| Crystal | System | Method | Remark | Result |
|---|---|---|---|---|
| film of P6₃/mcm Sc₅Ge₃(101̄1) on P2₁/m hexaindium heptasulfide (001) | - | r2SCAN+rVV10 with HSE06 band edges | this method failed a lab check: a barrier's change between two metals on one substrate | n-SBH -0.01 eV; p-SBH 0.72 eV |
| Sc in place of Mo at the interface of MoSi2(110) on Si(001) | 1.12×10¹⁴ per cm² | r2SCAN | another sort of site lies lower; a nearly equal site gives another shift; an idealized interface; this method failed its lab check | n-type Schottky barrier ΦBn 0.49 eV; p-type Schottky barrier height 0.29 eV |
| film of Pm3̄m ScRh₃(100) on Pnma YCuS₂(100) | - | r2SCAN+rVV10 with HSE06 band edges | this method failed a lab check: a barrier's change between two metals on one substrate | n-SBH 0.98 eV; p-SBH 1.67 eV |
| film of Pmmn Ag₃Sn(001) on P3̄m1 Sm₂O₂Se(011̄1) | - | r2SCAN+rVV10 with HSE06 band edges | this method failed a lab check: a barrier's change between two metals on one substrate; 4f levels left out | n-SBH 1.68 eV; p-SBH 1.29 eV |